SnGaON in Pca21 was studied in r2SCAN+rVV10, where its spontaneous polarisation equals 91.6 μC/cm², its switching barrier upper bound equals 143 meV/atom, its polar well depth upper bound equals 143 meV/atom, its ideal switching field upper bound equals 29.1 MV/cm and its non-polar reference's energy above the crystal equals 143 meV/atom.
Within r²SCAN, Ga2TiO5 in P21 is found to have a spontaneous polarisation of 22.0 μC/cm², a switching barrier upper bound of 21.0 meV/atom, a polar well depth upper bound of 21.0 meV/atom, an ideal switching field upper bound of 30.5 MV/cm and a non-polar reference's energy above the crystal of 21.0 meV/atom.